Simulation summary

When InCuMgLa (F-43m) is calculated with r2SCAN, the distance between the nearest lanthanum and indium atoms is 3.13 Å and the distance between the nearest magnesium and copper atoms is 3.13 Å.
When CaMn3V4O12 (C2/m) is calculated with r²SCAN+U, the shear modulus is 102 GPa and the Young's modulus E is 264 GPa.
When conduction-band electrons in orthorhombic Ti₂La₂O₇ (Cmc2₁) is calculated with HSE06+SOC, the highest power factor normalised by the relaxation time at 300 K is 5.9 ×10¹⁰ W/(m K² s), the highest power factor normalised by the relaxation time at 600 K is 16 ×10¹⁰ W/(m K² s) and the highest power factor normalised by the relaxation time at 900 K is 24 ×10¹⁰ W/(m K² s).
When zinc-blende SiC (ε_biax = +1% in the (111) plane) is calculated with AM05, the ε_s is 10.5. In the lab, unstrained SiC (3C, F-43m) shows a static permittivity of 9.7 (298 K).
When La5Bi4Te (Immm) is calculated with r²SCAN+rVV10, the bare conduction-electron plasma energy E_p is 2.68 eV, the minimum Drude plasma frequency over polarization directions is 2.60 eV, the ħω of the lowest plasmon is 0.75 eV, the width Δ(ħω) of the transparency band above the plasmon is 0.29 eV, the solar energy absorption of an opaque layer is 64 % and the visible light transmittance of a 10 nm film is 37 %.
When Ga₂Mg₂SeS₄ (P-3m1) is calculated with r²SCAN+rVV10, the volume is 20.6 A^3/atom.
When Tb2OBr3 (C2/m) is calculated with r²SCAN+rVV10 (remark: 4f levels left out), the calculated offset of the lowest direct gap above the band gap E_g in a free-standing single layer is 0.14 eV, the ionisation energy of a free-standing layer is 4.06 eV, the vacuum level difference across the freestanding monolayer is 0.00 eV, the calculated band gap shift of the free-standing single layer relative to the bulk is 0.23 eV and the energy of exfoliation is 15.6 meV Å⁻².
We ran r2SCAN on GaCrMoC (P-6m2) and found that its elastic modulus c11 is 314 GPa, its elastic modulus c12 is 110 GPa, its elastic modulus c13 is 117 GPa, its elastic modulus c33 is 304 GPa and its elastic modulus c44 is 113 GPa.
We ran r2SCAN on EuPd3 (Pm-3m) (remark: metallic, and in good metals electrons carry most of the heat) and found that its Pugh's ratio B/G is 2.77, its v_l is 3.91 km s⁻¹, its speed of sound (transverse waves) is 1.93 km s⁻¹, its v_m is 2.17 km s⁻¹, its Debye temperature is 246 K and its amorphous limit of the lattice thermal conductivity is 0.63 W m⁻¹ K⁻¹.
We ran r2SCAN on U₂AsON (P3m1) and found that its n(As 4p) per atom summed over filled states is 3.5, its E_F-referenced center of mass of the occupied As 4p partial DOS is -2.33 eV, its n(O 2p) per atom summed over filled states is 4.6, its E_F-referenced center of mass of the occupied O 2p partial DOS is -5.82 eV, its n(N 2p) per atom summed over filled states is 3.7 and its E_F-referenced center of mass of the occupied N 2p partial DOS is -3.77 eV.
When Ga₂CrTi₃C₂ (P3m1) is calculated with r2SCAN, the Ti 3d partial density of states at the Fermi level per eV per Ti atom is 0.50, the Cr 3d partial density of states at the Fermi level per eV per Cr atom is 0.70, the Ga 4s partial density of states at the Fermi level per eV per Ga atom is 0.016, the Ga 4p partial density of states at the Fermi level per eV per Ga atom is 0.13 and the C 2p partial density of states at the Fermi level per eV per C atom is 0.034.
We ran HSE06 on a random alloy of Al1.25Co0.75O3 (R-3c) and found that its calculated band gap is 4.11 eV.
We ran r²SCAN+rVV10 and r²SCAN on BiAuSrBa (F-43m) and found that its Raman shift of the strongest line is 93 cm⁻¹, its area percentage of the strongest Raman peak is 53, its scattering efficiency of the strongest Raman-active phonon is 3400 ×10⁻⁹ per cm per sr, its summed Raman efficiency ΣS_i (all peaks) is 6400 ×10⁻⁹ per cm per sr and its mean ε_∞ is 18.98.
When HfAg5 (C2/m) is calculated with r2SCAN, the plasma energy is 4.70 eV, the root-mean-square Fermi velocity is 5.79 ×10⁵ m/s, the resistivity–mean free path product (ρλ) is 13.6 ×10⁻¹⁶ Ω m², the minimum plasma frequency is 4.03 eV, the max. plasma freq. is 5.53 eV and the product of resistivity and electron mean free path along the most favourable axis is 10.2 ×10⁻¹⁶ Ω m².
We ran HSE06 on Y on Hf's site next to a vacancy of O in HfZrO4 (Pc) (an ordered alloy) (remark: the host may rearrange around Y_Hf(+1)) and found that its binding energy for Fermi level at the host's own trapped hole's level (isolated defects minus complex) is 0.28 eV.
We ran HSE06 on Be2Cd2STe3 (Pmm2) (on the lattice of Be2Hg2STe3) and found that its calculated band gap is 1.90 eV.
We ran r²SCAN+SOC on Ba3Pb2(BO3)3Cl (C2221) and found that its spin-orbit-induced spin splitting in the valence band is 0.00 meV, its spin splitting Δ_CB is 96 meV and its conduction-band spin-splitting constant α is 0.51 eV Å.
When a monoclinic Al₂O₃ (100)/CuGaTe₂ (103) stack is calculated with r²SCAN+rVV10 with HSE06 band edges, the valence band offset ΔE_v (positive if lower in the substrate) is -3.13 eV and the conduction band offset ΔE_c (positive if lower in the substrate) is 2.31 eV.
We ran r²SCAN+U on Cu₄OF₆ (P4₂/nmc) and found that its calculated smallest valence-to-conduction band separation at the same k-point is 2.64 eV.
We ran HSE06 on Ni₂Pd₂CoFe₅ (P4/mmm) (ε_biax = +2% in the (001) plane) (remark: doubtful: it relaxed to a cell whose proportions differ from the given one's by over 8%) and found that its volume is 13.1 A^3/atom.
We ran r²SCAN+rVV10 on Nb₆GdCsCl₁₈ (R3) and found that its average Bader volume of Cs is 34.3 Å³, its average Bader volume of Gd is 16.3 Å³, its average Bader volume of Nb is 13.7 Å³ and its average Bader volume of Cl is 27.4 Å³.
When W₆Ge₂P (P-62m) is calculated with PBEsol, the formation energy is 0.07 eV per atom.
We ran r2SCAN on InSc₃N₂ (P6₃/mmc) and found that its CIE 1976 lightness is 75, its color coordinate a* is -1, its CIELAB b* (+ yellow, − blue) is 19 and its C*_ab is 19.
We ran r²SCAN+rVV10 on VIn₂Te₄ (P-3m1) and found that its formation energy relative to the convex hull is 0.0 meV per atom, its crystal binding energy relative to isolated atoms is 3.38 eV per atom, its mass per unit volume is 5.69 g/cm3 and its formation energy with SOC is -0.484 eV per atom.
We ran r²SCAN+SOC on conduction-band electrons in VZrO₄F (C2/m) and found that its absolute Seebeck coefficient S(T = 900 K) at doping level N = 1e+18 cm⁻³ is -716 μV K⁻¹, its absolute Seebeck coefficient S(T = 900 K) at doping level N = 1e+19 cm⁻³ is -518 μV K⁻¹, its absolute Seebeck coefficient S(T = 900 K) at doping level N = 1e+20 cm⁻³ is -322 μV K⁻¹ and its absolute Seebeck coefficient S(T = 900 K) at doping level N = 1e+21 cm⁻³ is -142 μV K⁻¹.
We ran r2SCAN on Ni₂ErB₂C (I4/mmm) and found that its shear modulus is 82.7 GPa, its Young's modulus E is 218 GPa, its Poisson's ratio ν is 0.32, its mass per unit volume is 8.34 g/cm3, its bulk modulus (K) is 200 GPa and its universal anisotropy index (5G_V/G_R + K_V/K_R − 6) is 0.52.
When Co4Ni8Cu (C2/m) is calculated with r2SCAN, the product of resistivity and electron mean free path along the least favourable axis is 9.93 ×10⁻¹⁶ Ω m² and the transport spin polarization is 82 %.
We ran HSE06 on In₃Pd₂ (P-3m1) (ε = +2% along [11-20], all other strain components zero) (remark: doubtful: differences from other cells or methods may come from unequal k-meshes, smearings or other settings; without LO-TO splitting) and found that its top zone-centre optical mode is 182 cm⁻¹.
We ran r²SCAN+rVV10 on U₂NaRb₃S₆ (C2/m) and found that its net spin moment is 0.33 Bohr magnetons per atom.
When a (101)-oriented tetragonal InTe surface (outermost layer Te, subsurface 2 In) is calculated with r²SCAN+rVV10, the mean in-plane tensile surface stress is -0.2 N/m.
When Co₂CuBr₆ (C2/c) is calculated with r²SCAN+U+rVV10, the principal component of the electric field gradient at the copper site is -12.8 ×10²¹ V/m², the EFG asymmetry (Cu) is 0.05, the Cu quadrupolar coupling constant C_Q (absolute value) is 68.2 MHz, the highest-frequency Cu NQR line is 34.1 MHz, the principal component of the electric field gradient at the cobalt site is 2.03 ×10²¹ V/m² and the EFG asymmetry (Co) is 0.22.
We ran rVV10 on BaOBr (C2/m) and found that its formation energy is -2.26 eV per atom.